Calculated properties

At the r2SCAN+rVV10 level, LaPdO3 in Pnma shows a volume of the unit cell (Z = 4) of 257.6 Å³.